Boltzmann equation in PET-MAD, on a structure that the potential relaxed and DFT didn't predicts that Sr2Al2TiGeB2O12 (P-3) (temperature: 300) has an average κL at room temperature (MLIP, BTE) of 4.04 W m⁻¹ K⁻¹, a lattice thermal conductivity along the most conductive direction at room temperature from the Boltzmann transport equation with a machine-learned potential of 5.30 W m⁻¹ K⁻¹, a lowest directional lattice thermal conductivity at room temperature from the Boltzmann transport equation with a machine-learning interatomic potential of 1.51 W m⁻¹ K⁻¹, a ratio of largest to smallest principal lattice thermal conductivity at room temperature from the phonon Boltzmann equation with a machine-learnt potential of 3.50, an orientation-averaged phonon thermal conductivity at room temperature excluding phonon-isotope scattering (BTE with MLIP force constants) of 4.09 W m⁻¹ K⁻¹ and a MLIP-predicted mean relative line width of the phonon modes at room temperature from the Peierls-Boltzmann equation of 2.19 %.
Boltzmann equation in PET-OMat, on a structure that the potential relaxed and DFT didn't gives tristrontium uranate (R3̄, #148) (temperature: 300) an average κL at room temperature (MLIP, BTE) of 4.76 W m⁻¹ K⁻¹, a lattice thermal conductivity along the most conductive direction at room temperature from the Boltzmann transport equation with a machine-learned potential of 4.93 W m⁻¹ K⁻¹, a lowest directional lattice thermal conductivity at room temperature from the Boltzmann transport equation with a machine-learning interatomic potential of 4.43 W m⁻¹ K⁻¹, a ratio of largest to smallest principal lattice thermal conductivity at room temperature from the phonon Boltzmann equation with a machine-learnt potential of 1.11, an orientation-averaged phonon thermal conductivity at room temperature excluding phonon-isotope scattering (BTE with MLIP force constants) of 4.77 W m⁻¹ K⁻¹ and a MLIP-predicted mean relative line width of the phonon modes at room temperature from the Peierls-Boltzmann equation of 2.54 %.